Crystal; Symmetry; Case; Theory; Remark; Result; experiment
In3AlP2As2; Pmm2; -; r²SCAN; -; volume per atom 25.6 A^3/atom; -
ZnTiO3; Cmc21; -; r²SCAN; -; bulk modulus B_0 167 GPa; -
YRh4Ga2Al; R-3m; -; r²SCAN; -; volume per atom 15.0 A^3/atom; -
B2 BaSe (110) surface; -; terminated by BaSe over BaSe; r²SCAN+rVV10; -; surface energy per unit area 0.63 J/m²; -
CsNpF5; C2/c; -; r²SCAN+U; -; "distance between the nearest neptunium and fluorine atoms 2.11 Å; distance between the nearest cesium and fluorine atoms 2.95 Å"; -
Zr5FeBi3; P-62m; -; r²SCAN; -; E_f -0.41 eV/atom; -
monoclinic VTe2; C2/m; -; r²SCAN+rVV10; -; "sliding barrier ΔE_slide 4.18 meV/Å^2; energy barrier for interlayer sliding at the more resistant gap if two exist 4.18 meV/Å^2"; -
C8H10N8O2; P21/c; -; r²SCAN+rVV10; -; "principal EFG component V_zz at the O site -13.7 ×10²¹ V/m²; EFG asymmetry (O) 0.72; abs(C_Q) for O 8.50 MHz; highest-frequency O NQR line 2.35 MHz"; -
Heusler Ni2MnSn; Fm-3m; -; revPBE+D3; D3 may have made this false; net magnetization 1.01 μB per atom; saturation moment per atom 1.05 μB (L21, spontaneous magnetisation at 4.2 or 5 K)
Tl2HgNpBr6; R3; -; r²SCAN+rVV10; -; E_f -1.15 eV/atom; -
CsCl-type ErZn; -; -; r²SCAN; -; "pressure derivative of the highest mode frequency 3.7 cm-1/GPa; mode Grüneisen parameter γ(ω_max) 1.90; minimum mode Grüneisen parameter for frequencies at or above 50 cm-1 1.9; modulus of volume elasticity 70 GPa"; -
TiTa2W3; Cmm2; -; r²SCAN; doubtful; electron-phonon resistivity at 300 K 31.2 μΩ-cm; -
tetragonal AgAlSe2(101) covered by tetragonal CdSnAs2(100); -; -; r²SCAN+rVV10 with HSE06 band edges; -; "ΔE_v (CdSnAs2 relative to AgAlSe2) 0.60 eV; ΔE_c (CdSnAs2 relative to AgAlSe2) -1.52 eV"; -
Ga2Sn2S5; Pna21; -; r²SCAN; -; "distance between the nearest gallium and sulfur atoms 2.25 Å; distance between the nearest tin and sulfur atoms 2.63 Å"; -
KCu(CO3)F; Pmc21; -; r²SCAN; -; "hydrostatic pressure coefficient of the energy gap -18.1 meV/GPa; calculated hydrostatic deformation potential of the gap (dE_g/dlnV) 1.05 eV; calculated a_V (lowest direct gap) 0.74 eV; relative change in magnetic moment per unit volumetric strain, (dM/M)/(dV/V) -0.11; bulk modulus under hydrostatic loading 58.1 GPa"; -
Ba2YS3; C2/m; -; r²SCAN+rVV10; -; "second-order elastic constant C44 48.6 GPa; second-order elastic constant C55 48.9 GPa; second-order elastic constant C66 36.9 GPa; second-order elastic constant C15 -18.1 GPa; second-order elastic constant C25 18.9 GPa; second-order elastic constant C35 0.6 GPa"; -
Zr3Mn2Cu; P4/mmm; -; r²SCAN; -; "second-order elastic constant C11 145 GPa; second-order elastic constant C12 56.3 GPa; second-order elastic constant C13 79.4 GPa; second-order elastic constant C33 108 GPa; second-order elastic constant C44 59.2 GPa; second-order elastic constant C66 32.0 GPa"; -
Rb2NaTl3Br6; C2/m; -; r²SCAN+rVV10 shifted to the HSE06 gap; -; "photon energy hν at the 1 per micron onset of direct absorption 4.17 eV; calculated excess of the optical onset over the energy gap 0.17 eV; photon energy hν at the 10 per micron onset of direct absorption 4.85 eV; absorption coefficient at 589 nm from direct transitions 0.00 per μm; ideal solar conversion efficiency of a 0.5 micron thick PV cell without phonon-assisted absorption 0.0 %"; -
Hf3ZrRh2; P4mm; -; r²SCAN; -; volume per atom 18.7 A^3/atom; -
Rb2TiTe3O12; R-3m; -; r²SCAN; -; calculated bandgap 2.38 eV; -
Y4HfPt5; P4/mmm; -; r²SCAN; -; mean density of states in a window of roughly ±0.2 eV centred on E_F 0.579 states/eV per atom; -
MgGa2SnAs4; I-4; (100) surface; r²SCAN; on (100), next to Mg and Sn; "energy barrier for dissociating gaseous H2 on the surface (r²SCAN) 0.72 eV; energy barrier for H2 dissociation from the molecularly adsorbed state (r²SCAN) 0.82 eV; r2SCAN TS energy for H2 dissociation relative to the gas-phase molecule and clean surface 0.72 eV; r2SCAN energy of H2 fragments coadsorbed on neighboring sites 0.33 eV"; -
CdHgZn2Te4; Aem2; Cm-ordered, unlike-pair fraction 62%; Stillinger-Weber (force field); -; "isotropic shear modulus μ (Hill approximation) 18.75 GPa; Young's modulus (Voigt–Reuss–Hill average) 49.76 GPa; highest Gamma-point phonon wavenumber of the calculated cell 267.3 1/cm; relative energy vs. the Pm ordering with 46% heteroatomic pairs -1.111 meV/atom; Hill-averaged Poisson ratio 0.327; longitudinal sound velocity v_l (polycrystalline) 3.376 km s⁻¹"; -
tetragonal SnP; -; -; r²SCAN; -; "(1/ρ)(dρ/dT) at room temperature 0.38 % per K; 77 K resistivity 1.1 μΩ-cm; resistivity of a 8 nm nanowire along the most favorable of the three axes at room temperature 17 μΩ-cm; 300 K current-weighted mean free path of conduction electrons 15 nm; Drude scattering time τ at room temperature 10 fs; electronic thermal conductivity κ_e at room temperature estimated using the Wiedemann-Franz law 86 W/mK"; -